1. MnP-type nickel monosilicide: LAK unit cell volume (Z = 4) 98.00 Å³
2. brannerite-type magnesium metavanadate: PBE0 (remark: it relaxed far from the starting structure) cell volume V (Z = 2) 238.0 Å³
3. Cs2TlTaSe4 (I-42m, #121): MACE-MPA-0+D3(BJ) (machine-learned potential) conventional cell volume 562.5 Å³, number of formula units Z 2
4. ZrRhPdCu (Pmmm): PET-OMAD-S (machine-learned potential) unit cell volume 58.96 Å³, number of formula units Z 1
5. CrCo (P4/mmm, #123): LDA unit cell volume 20.34 Å³, number of formula units Z 1, volume per atom 10.17 Å³
6. KGdSeTe (R3m, #160): MACE-MPA-0+D3(BJ) (machine-learned potential) unit cell volume (hexagonal axes) 381.2 Å³, number of formula units Z 3
7. LiMgAuSn (F-43m): PW91 unit-cell volume 302.8 Å³, number of formula units Z 4
8. CsLiGe2 (Fd-3m): r²SCAN unit cell volume (64 atoms) 2007 Å³
9. Re2AlSi (P2_1, #4): r²SCAN unit cell volume (Z = 2) 112.2 Å³, volume per atom 14.02 Å³
10. CaMgAg3AuIn2 (Cm): r²SCAN unit cell volume (16 atoms) 322.8 Å³
11. CaGeSe2 (Pm, #6): r2SCAN+rVV10 unit cell volume (Z = 1) 100.2 Å³, volume per atom 25.05 Å³
12. Na3Ag3Sb2 (R-3m, #166): BLYP unit cell volume (hexagonal axes, 24 atoms) 679.7 Å³
13. CsKMg2H2F4 (I4/mmm, #139): r2SCAN+rVV10 cell volume V (20 atoms) 274.6 Å³
14. Ca3Tb2Si3O12 (Ia-3d, #230): GGA-PBEsol volume of the unit cell 1973 Å³, number of atoms in the cell 160
15. C14H16AlNS2 (P-1, #2): r2SCAN+rVV10 conventional cell volume (68 atoms) 699.7 Å³
16. InCu3S3 (R-3): MACE-MPA-0 (machine-learned potential) cell volume V (hexagonal axes, 42 atoms) 761.7 Å³, volume per atom 18.14 Å³